Formula & Space group & System & Method & Remark & Result \\
\hline
CsRbMg4Hg4As6 & Fmmm & - & SG4 & - & formation energy -0.33 eV per atom \\
Na2RuONBr5 & Pnma & - & r2SCAN+rVV10 & - & volume 25.6 Å³ per atom \\
monoclinic K₂ScBiTe₄ & P2/m & substitutional Sn on the Bi site (Sn_Bi), 1 of 4 replaced & mBEEF & - & calculated widest gap near the Fermi level 1.103 eV; calculated gap between filled and empty levels 0.036 eV \\
monoclinic Cd₄Hg₂Se₂TeS₃ & C2 & P = 4 GPa & Stillinger-Weber (force field) & - & volume 25.6 Å³ per atom \\
monoclinic C₂H₁₂Cl₆N₆Sn & C2/c & - & hybrid DFT (HSE06) & - & calculated least direct gap 4.18 eV; calculated band gap with spin-orbit coupling 4.13 eV; calculated least direct gap with spin-orbit coupling 4.18 eV \\
Si channel with an amorphous BN₀.₇₈O₀.₃₃ dielectric & - & - & DFT (r2SCAN) & a learned potential made the glass; this method failed its lab check & insulator density 1.763 g/cm³; insulator's optical permittivity 2.884 \\
tetragonal Sr₅Bi₂O₂ & P4/mmm & holes in the valence band & HSE06 + spin-orbit coupling & - & Seebeck coefficient at 600 K (doping 1e+18 per cm³) 411 μV/K; Seebeck coefficient at 600 K (doping 1e+19 per cm³) 231 μV/K; Seebeck coefficient at 600 K (doping 1e+20 per cm³) 110 μV/K \\
triclinic TiNb₂O₇ & P1 & - & r2SCAN + spin-orbit coupling & - & valence spin splitting 0.00 meV; conduction spin splitting 0.00 meV \\
Cu3SbS4 & Pmn21 & P substituting for Sb, 1 in 4 & DFT (PBEsol) & - & density of states within about 0.4 eV of the Fermi level 0.231 states/eV per atom \\
tetragonal IrNiCu & I4mm & P = 10 GPa & DFT-LDA & without LO-TO splitting & highest zone-center phonon frequency 298 cm⁻¹ \\
tetragonal La₂Ni₃PtSn₄ & P-4m2 & - & DFT (r2SCAN) & - & interband ε2 (0.5 eV) 52; interband ε2 (0.75 eV) 30; interband ε2 (1 eV) 24; interband ε2 (1.25 eV) 18; interband ε2 (1.5 eV) 16; interband ε2 (2 eV) 14 \\
trigonal InGaTeO₆ & P-31c & holes in the valence band & r2SCAN + spin-orbit coupling & The holes are so heavy that they may hop rather than move in bands, which the calculation assumes & Seebeck coefficient at 300 K (doping 1e+18 per cm³) 823 μV/K; Seebeck coefficient at 300 K (doping 1e+19 per cm³) 625 μV/K; Seebeck coefficient at 300 K (doping 1e+20 per cm³) 427 μV/K; Seebeck coefficient at 300 K (doping 1e+21 per cm³) 232 μV/K \\